Simulation summary

- Hf3Mn2Ir [P4/mmm, #123]: PET-OMat-S (machine-learned potential) volume of the unit cell 97.96 Å³, number of atoms in the cell 6, volume per atom 16.33 Å³
- ordered ZnIn1.5Ga0.5O4 [R-3m, #166]: DFT-r2SCAN volume of the unit cell (hexagonal axes) 508.4 Å³, number of atoms in the cell 42, volume per atom 12.11 Å³
- Ta5Ag [C2/m, #12]: DFT-r2SCAN volume of the unit cell 215.0 Å³, number of formula units Z 2
- CrTiZrN3 [Imm2, #44]: MACE-MPA-0 (machine-learned potential) volume of the unit cell (Z = 2) 122.3 Å³
- Mo3N2 [Fddd]: r²SCAN+rVV10 volume of the unit cell 888.8 Å³, number of formula units Z 16
- FeCo2Pt4 [R-3m, #166]: DFT-PBEsol volume of the unit cell (hexagonal axes) 283.6 Å³, number of formula units Z 3, volume per atom 13.51 Å³
- La3Y2Si2O12 [C2/m, #12]: DFT-HSE06 volume of the unit cell (Z = 2) 508.0 Å³
- BaNiO2 [Cmcm]: PET-OMat-S (machine-learned potential) volume of the unit cell 260.8 Å³, number of formula units Z 4
- ordered Sn0.5Ge0.5 [P6_3mc, #186]: SCAN volume of the unit cell (4 atoms) 115.1 Å³
- HfTiZr2O8 [P-42m, #111]: PET-OMat-S (machine-learned potential) volume of the unit cell 132.6 Å³, number of formula units Z 1
- PuNi2Si2 [I4/mmm, #139]: DFT-r2SCAN volume of the unit cell (Z = 2) 150.0 Å³, volume per atom 15.00 Å³
- Hf2CuH3 [P4/nmm, #129]: DFT-r2SCAN volume of the unit cell 122.5 Å³, number of atoms in the cell 12
- GaGeSi2N5 [P21/c]: DFT-r2SCAN volume of the unit cell 410.4 Å³, number of formula units Z 4
- RbTlBr3 [Fm-3m, #225]: HSEsol volume of the unit cell 1524 Å³, number of formula units Z 8
- ordered AlAs0.75Sb0.25 [Cm, #8]: GFN1-xTB (tight binding) volume of the unit cell (16 atoms) 360.7 Å³
- pyrite-type iridium(IV) oxide: SevenNet-0 (machine-learned potential) volume of the unit cell 120.1 Å³, number of formula units Z 4
- hcp Cd [P63/mmc]: PBE+D3 volume of the unit cell 42.50 Å³, number of atoms in the cell 2
- sulvanite-type copper tantalum telluride: DFT-PBE volume of the unit cell 217.0 Å³, number of atoms in the cell 8, volume per atom 27.13 Å³
- RbIrS2 [R3m]: DFT-r2SCAN volume of the unit cell (hexagonal axes, 12 atoms) 254.8 Å³
- O3-type Na3BiNi2O6: r²SCAN+U volume of the unit cell (Z = 2) 271.2 Å³, volume per atom 11.30 Å³
- TaWNb2Si4P4 [I4mm]: r²SCAN+SOC volume of the unit cell (24 atoms) 357.6 Å³
- ferrous molybdate [P2_12_12, #18]: r²SCAN+U volume of the unit cell 129.7 Å³, number of formula units Z 2
- Lu4Bi3 [I-43d, #220]: r²SCAN+rVV10 volume of the unit cell 763.0 Å³, number of atoms in the cell 28
- Cu8Se3O [F-43m]: r²SCAN0 volume of the unit cell 994.1 Å³, number of formula units Z 4, volume per atom 20.71 Å³
- Y3Ir7B2 [R-3m]: DFT-r2SCAN volume of the unit cell (hexagonal axes, Z = 3) 564.8 Å³
- NaCdTeI [R3m]: WC volume of the unit cell (hexagonal axes) 375.0 Å³, number of formula units Z 3, volume per atom 31.25 Å³
- Mg2BiSbN4 [I-4m2]: PBE+D3(BJ) volume of the unit cell (Z = 2) 197.4 Å³
- PtCu2Al2 [R3m]: EAM (force field) (remark: doubtful: it relaxed to a cell whose proportions differ from the given one's by over 8%) volume of the unit cell (hexagonal axes, 15 atoms) 212.1 Å³
- ordered Mg0.2Zn0.8S0.6Te0.4 [R3m, #160]: DFT-r2SCAN volume of the unit cell (hexagonal axes, 30 atoms) 713.2 Å³
- Mg3PtAg2 [P4/mmm, #123]: DFT-r2SCAN volume of the unit cell (Z = 1) 102.6 Å³, volume per atom 17.10 Å³
- Na8PdBi7Sb2 [Cmmm]: r²SCAN+rVV10 volume of the unit cell 955.4 Å³, number of formula units Z 2
- Sc2InN3 [I4/mmm, #139]: DFT-PBEsol volume of the unit cell 139.5 Å³, number of formula units Z 2, volume per atom 11.62 Å³